Simulation summary

BaMgAl2Sn (Imm2) was studied in r²SCAN, where its density of states at the Fermi energy including spin-orbit interaction equals 0.24 per eV per atom.

Within r²SCAN, tetragonal TaNb₂Sn (P4/mmm, #123) is found to have a Re(ε) at 633 nm of 4.0 and an imaginary permittivity ε″ at 633 nm of 25.